DFT results

tetragonal InGaAs2(001) [zincblende (100)]/tetragonal CdSnAs2(100) interface, lattice match 4; r2SCAN+rVV10 with dielectric-dependent hybrid r2SCAN band edges (remark: not checked against measurements); valence band offset (InGaAs2 relative to CdSnAs2): -0.03 eV; conduction band offset (InGaAs2 relative to CdSnAs2): 0.37 eV
tetragonal ZnSnP2(110)/cubic AlAs(110) interface; r2SCAN+rVV10 with dielectric-dependent hybrid r2SCAN band edges (remark: not checked against measurements); valence band offset (ZnSnP2 relative to AlAs): 0.31 eV; conduction band offset (ZnSnP2 relative to AlAs): -0.14 eV
cubic BaTe(100)/cubic IrP3(100) interface; r2SCAN+rVV10 with HSE06 band edges; valence band offset (BaTe relative to IrP3): -1.17 eV; conduction band offset (BaTe relative to IrP3): 0.17 eV
cubic GaAs(110)/cubic ZnS(110) interface; r2SCAN+rVV10 with HSE06 band edges; valence band offset (GaAs relative to ZnS): 1.69 eV; conduction band offset (GaAs relative to ZnS): -0.40 eV
orthorhombic PtF4(110)/cubic AlAs(110) interface; r2SCAN+rVV10 with HSE06 band edges; valence band offset (PtF4 relative to AlAs): -1.39 eV; conduction band offset (PtF4 relative to AlAs): -0.0717 eV
orthorhombic GeS(001)/t-ZrO2(100) interface; r2SCAN+rVV10 with HSE06 band edges; valence band offset (GeS relative to ZrO2): 2.68 eV; conduction band offset (GeS relative to ZrO2): -1.32 eV
tetragonal CuGaS2(110)/cubic ScNiSb(110) interface; r2SCAN+rVV10 with HSE06 band edges; valence band offset (CuGaS2 relative to ScNiSb): -0.908 eV; conduction band offset (CuGaS2 relative to ScNiSb): 0.915 eV
P42/mnm ZnF2(110) on P42/mnm SnO2(110); r2SCAN+rVV10 with HSE06 band edges; valence band offset (ZnF2 relative to SnO2): -1.08 eV; conduction band offset (ZnF2 relative to SnO2): 2.22 eV